Calculated properties

r²SCAN run on WCl5 [C2/m, No. 12] finished: magnetic moment = 1.00 μB per formula unit
optB86b-vdW run on KPt2O3 [R-3m, No. 166] finished: magnetic moment = 0.00 μB per formula unit
PBE run on Ca2CuFeO4 [P4/mmm, No. 123] (remark: another spin order may be lower) finished: magnetic moment = 2.99 μB per formula unit
r²SCAN run on AgO [Cccm, No. 66] finished: magnetic moment = 0.00 μB per formula unit
HSE06 run on BaCoAuP [P4/nmm, No. 129] finished: magnetic moment = 0.92 μB per formula unit
r²SCAN run on ZrMn2 [P63/mmc] finished: magnetic moment = 0.00 μB per formula unit
r2SCAN+U run on VMo2O6 [Pmn21] finished: magnetic moment = 5.00 μB per formula unit
r²SCAN run on Ag2InAlO4 [P-3m1, No. 164] finished: magnetic moment = 0.00 μB per formula unit
r2SCAN+rVV10 run on Mg15ZnO16 [Im-3m] finished: magnetic moment = 0.00 μB per formula unit
PBEsol+SOC run on CoPtCu [Imm2] (remark: another spin order may be lower) finished: magnetic moment = 2.11 μB per formula unit
r²SCAN run on Fe2MnGa [Immm, No. 71] (remark: the magnetic order is undecided) finished: magnetic moment = 8.4 μB per formula unit
r2SCAN+rVV10 run on Ca2Ga2GeO7 [P21] finished: magnetic moment = 0.00 μB per formula unit
r²SCAN run on TiGa3Si2 [Cmc21, No. 36] finished: magnetic moment = 0.00 μB per formula unit
r2SCAN+U run on TlMn(SO4)2 [P-1, No. 2] finished: magnetic moment = 0.00 μB per formula unit
r²SCAN run on CrGeO4 [I41md, No. 109] finished: magnetic moment = 2.00 μB per formula unit
r²SCAN run on Zn3Si2S7 [C2221, No. 20] finished: magnetic moment = 0.00 μB per formula unit